Calculated properties

[PET-OMat-S (machine-learned potential)] BiPt4Sb7 (space group R3, No. 146): cell volume (hexagonal axes) = 856.1 Å³, number of formula units Z = 3
[PBEsol] Cs2SnBr2Cl4 (space group I4/mmm): cell volume V (18 atoms) = 581.0 Å³, volume per atom = 32.28 Å³
[r2SCAN] Cl5YbZn (space group P-1, No. 2): cell volume V (Z = 2) = 442.0 Å³
[r2SCAN] AsCa3N (space group Pnma, No. 62): unit-cell volume (20 atoms) = 426.6 Å³, volume per atom = 21.33 Å³
[r²SCAN+U] Pb5Mn2O9 (space group Cm): cell volume = 505.3 Å³, number of formula units Z = 2
[r²SCAN+D3(BJ)] CsO8RbS2Sr (space group R3m, No. 160): unit-cell volume (hexagonal axes, 39 atoms) = 605.6 Å³, volume per atom = 15.53 Å³
[PET-OMat-S (machine-learned potential)] AlV4Zn5 (space group P1, No. 1): volume of the unit cell (Z = 1) = 142.0 Å³
[r2SCAN] Ag4S6SeTe (space group P1, No. 1): unit cell volume = 276.2 Å³, number of formula units Z = 1
[r2SCAN] Zn3InO4 (space group I-42m): conventional cell volume = 209.3 Å³, number of atoms in the cell = 16
[PET-MAD-S 1.6 (machine-learned potential)] GaIn5N6 (space group C222, No. 21): unit cell volume (Z = 2) = 355.4 Å³
[vdW-DF3-opt2] O3PtRa (space group P6_3mc, No. 186): cell volume V = 162.5 Å³, number of atoms in the cell = 10
[MACE-MPA-0 (machine-learned potential)] FePbSn (space group Ima2, No. 46): conventional cell volume = 251.4 Å³, number of formula units Z = 4
[PBEsol] AsSbSiZn (space group I2_12_12_1, No. 24): unit cell volume = 385.3 Å³, number of atoms in the cell = 16, volume per atom = 24.08 Å³
[r2SCAN] Ir4Si2Sr (space group P4_2/mnm, No. 136): unit cell volume = 226.5 Å³, number of formula units Z = 2
[r²SCAN+D4] Br3La3S2Te (space group P2_1/m, No. 11): cell volume V (Z = 2) = 576.0 Å³
[r2SCAN] AgIn5Rh4 (space group P3m1, No. 156): conventional cell volume = 189.5 Å³, number of atoms in the cell = 10